DFT results

r2SCAN predicts that Zr₂FeAl₃ (P6₃/mmc, #194) has a density of 5.20 g/cm³, a cohesive energy of 4.98 eV/atom and a states at Fermi level of 0.59 per eV per atom.

HSE06 gives Ba₂BiV₃O₁₁ (P2₁/c, #14) a calculated band gap of 4.4 eV.

r2SCAN+rVV10 gives non-crystalline SiCNH (atomic ratio Si:C:N:H = 47:6:18:29, 2.487 g/cm3) (remark: a learned potential made the glass) a harmonic heat capacity (100 K) of 0.259 J/(g K), a harmonic heat capacity (150 K) of 0.431 J/(g K), a harmonic heat capacity (200 K) of 0.581 J/(g K), a harmonic heat capacity (250 K) of 0.708 J/(g K), a harmonic heat capacity (300 K) of 0.812 J/(g K) and a harmonic heat capacity (400 K) of 0.968 J/(g K).

r2SCAN predicts that Y₂Ru₂In (Immm, #71) has an electrons per atom (filled shells, In 5p) of 2.2 and a band centre from the Fermi level (filled shells, In 5p) of -2.52 eV.

r2SCAN predicts that Y3Mg9Pd2 (Immm) has a states at the Fermi level per eV per atom of its element (Y 4d) of 1.85 and a states at the Fermi level per eV per atom of its element (Pd 4d) of 0.17.

r2SCAN+rVV10 shifted to the HSE06 gap predicts that Cs₂TiSeS₂ (Cmcm, #63) has a refractive index at long wavelengths of 2.27, an electronic permittivity of 5.17, a refractive index at 589 nm of 2.65, a birefringence at long wavelengths of 0.260, a birefringence at 589 nm of 0.846 and an onset of direct absorption at 1 per μm of 2.18 eV.

r2SCAN gives Nb5VSb2 (P-4m2) an interband ε2 (0.5 eV) of 88, an interband ε2 (0.75 eV) of 57, an interband ε2 (1 eV) of 42, an interband ε2 (1.25 eV) of 43, an interband ε2 (1.5 eV) of 37 and an interband ε2 (2 eV) of 31.

r2SCAN+U predicts that LiTiVO₄ (Imma, #74) has a calculated least direct gap of 1.14 eV.